DFT results

compound	symmetry	functional	result
Ba2MgNpO6	Fm-3m	r2SCAN+U	2p-projected electron count per O site in the occupied bands 4.9; occupied O 2p band centre relative to the VBM -1.76 eV
RbLaCdCl6	P-31c	r2SCAN+rVV10	4p-projected electron count per Rb site in the occupied bands 6.0; occupied Rb 4p band centre relative to the VBM -8.02 eV; 5d-projected electron count per La site in the occupied bands 1.5; 4f-projected electron count per La site in the occupied bands 0.2; occupied La 4f band centre relative to the VBM -0.55 eV; 4d-projected electron count per Cd site in the occupied bands 10
Ba6Se3SBr2	C2/m	r2SCAN+rVV10	4p-projected electron count per Br site in the occupied bands 5.8; mean energy of the filled bromine 4p states measured from the Fermi level -6.33 eV
C22H20Ag2F6N4O6S2	P-1	r2SCAN+rVV10	4d-projected electron count per Ag site in the occupied bands 9.9; occupied Ag 4d band centre relative to the VBM -1.61 eV; 2p-projected electron count per C site in the occupied bands 2.7; occupied C 2p band centre relative to the VBM -5.24 eV; 2p-projected electron count per O site in the occupied bands 4.8; occupied O 2p band centre relative to the VBM -3.57 eV
Sc5CO5	C2/m	DFT-r2SCAN	3d-projected electron count per Sc site in the occupied bands 1.5; mean energy of the filled scandium 3d states measured from the Fermi level -4.77 eV; 2p-projected electron count per C site in the occupied bands 3.5; mean energy of the filled carbon 2p states measured from the Fermi level -2.99 eV; 2p-projected electron count per O site in the occupied bands 5.0; mean energy of the filled oxygen 2p states measured from the Fermi level -5.79 eV
Rh4Al21	Cmce	DFT-r2SCAN	4d-projected electron count per Rh site in the occupied bands 8.5; mean energy of the filled rhodium 4d states measured from the Fermi level -3.80 eV; 3p-projected electron count per Al site in the occupied bands 2.1; mean energy of the filled aluminum 3p states measured from the Fermi level -3.95 eV
Ca2NiIrN2	P42/mnm	DFT-r2SCAN	3d-projected electron count per Ni site in the occupied bands 8.7; mean energy of the filled nickel 3d states measured from the Fermi level -2.10 eV; 5d-projected electron count per Ir site in the occupied bands 7.7; mean energy of the filled iridium 5d states measured from the Fermi level -3.09 eV; 2p-projected electron count per N site in the occupied bands 4.4; mean energy of the filled nitrogen 2p states measured from the Fermi level -4.89 eV
Tl3YSn2Se6	C2/m	r2SCAN+rVV10	6s-projected electron count per Tl site in the occupied bands 1.9; mean energy of the filled thallium 6s states measured from the Fermi level -5.01 eV; 6p-projected electron count per Tl site in the occupied bands 1.0; 4d-projected electron count per Y site in the occupied bands 1.7; 5s-projected electron count per Sn site in the occupied bands 1.6; mean energy of the filled tin 5s states measured from the Fermi level -6.45 eV